First-principles data

WC predicts that half-Heusler MgCuSb (F-43m) has a volume of the conventional unit cell of 239.9 Å³ and a number of atoms in the cell of 12. r2SCAN predicts that Zr10Pb3Sn3 (P-62m) has a volume of the conventional unit cell (Z = 1) of 371.0 Å³ and a volume per atom of 23.19 Å³. HSE06 predicts that NaSrGeNbO6 (F-43m) has a unit cell volume (40 atoms) of 456.7 Å³. HSE06 gives ZnAlON (Pca21) a volume of the unit cell of 176.8 Å³ and a number of formula units Z of 4. MACE-MPA-0 (machine-learned potential) predicts that IrPd3Si4 (Pm) has a cell volume V (8 atoms) of 117.8 Å³. r2SCAN gives Mo16AgAu (C2/m) a unit cell volume of 572.2 Å³ and a number of formula units Z of 2. r2SCAN predicts that ZnCdTeSe (Pmm2) has a unit-cell volume of 114.5 Å³ and a number of formula units Z of 1. PW91 gives Cd2AsCl (P3m1) a cell volume of 124.0 Å³ and a number of atoms in the cell of 4.